Calculated properties

Crystal  Functional  Total spin moment per formula unit [μB]
cuprostibite (Cu₂Sb)  DFT-PBEsol  0.00